trigonal GeMoO₂ (P3m1, No. 156), in the MoSnO₂ lattice
functional: PBEsol+DMFT
electronic specific-heat coefficient γ: 5.472 mJ/(mol K²)